Simulation summary

When Ag5Te2Se (C2/c) is calculated with r2SCAN+rVV10, the formation energy per atom is 0.00 eV per atom.
We ran r²SCAN on MoRe3Os4 (Pmm2) and found that its formation energy per atom is -0.06 eV per atom.